Computed values

r²SCAN+U gives Ba₂CoFe₂O₇ [P4̄2₁m] a total spin moment of 5.00 μB per formula unit.
DFT-r2SCAN gives MgIn2Ge3Te2 [C2] a total spin moment of 0.00 μB/formula unit.
HSE12s predicts that RhNi₄ [I4/mmm] has a total spin moment per formula unit of 4.72 μB.
OFR2 gives Ni5Si [Cmmm] a magnetic moment per formula unit of 1.20 μB.
r²SCAN+rVV10 gives K₂CaHfSe₄ [P2/c] a total magnetic moment of 0.00 μB/formula unit.
r²SCAN+rVV10 predicts that Zn₄S₃Cl₂ [Cmc2₁] has a magnetic moment of 0.00 μB/formula unit.
DFT-PBEsol predicts that Fe₂Co₂Ni₃Au₅ [Cm] (remark: another spin order may be lower) has a magnetic moment of 10.86 μB/formula unit.
DFT-r2SCAN gives KRhIn₃ [Pm3̄m] a total spin moment of 0.00 μB per formula unit.
DFT-r2SCAN predicts that ilmenite NaBiO3 [R-3] has a total spin moment per formula unit of 0.00 μB.
DFT-r2SCAN gives Na₈CdSb₂O₁₀ [P1̄] a total magnetic moment of 0.00 μB/formula unit.
DFT-r2SCAN gives SrPr₂Lu₂O₇ [P2₁] (remark: 4f moments left out) a total spin moment of 0.00 μB/formula unit.
DFT-r2SCAN gives HfZrP [Pnnm] a net moment per formula unit of 0.00 μB.
DFT-r2SCAN gives CrCo2Ge [P4/mmm] a total magnetic moment of 4.01 μB/formula unit.
DFT-r2SCAN gives CoPtAs [F4̄3m] (remark: another spin order may be lower) a total magnetic moment of 1.03 μB per formula unit.
DFT-r2SCAN predicts that Ti₂FeNiIr₂In₂ [P4̄m2] has a net magnetic moment of 0.00 μB per formula unit.
r²SCAN+rVV10 gives SrIrIn4 [Pmma] a magnetic moment of 0.00 μB/formula unit.
DFT-HSE06 gives KCo2Se2 [I4/mmm] (remark: other calculations of this phase find no net moment) a magnetic moment of 4.69 μB/formula unit.
HSE06+D3 gives Ba2SeO5 [Pnma] a total spin moment of 0.00 μB per formula unit.
r²SCAN+rVV10 gives AgPuCl₄ [C2/m] a magnetic moment per formula unit of 0.00 μB.
DFT-r2SCAN gives Ag₂MgGeO₄ [Pmn2₁] a magnetic moment of 0.00 μB per formula unit.
DFT-r2SCAN gives SnS₂ [Fd3̄m] a net moment per formula unit of 0.00 μB.
DFT-r2SCAN predicts that VRh₂Zn [I4/mmm] has a magnetic moment of 0.00 μB per formula unit.
DFT-PBEsol gives Fe₄CoPt₂Ni [P4mm] (remark: another spin order may be lower) a total magnetic moment of 13.91 μB/formula unit.
DFT-r2SCAN predicts that Ca₂ZnGe₃ [P6/mmm] has a total spin moment of 0.00 μB/formula unit.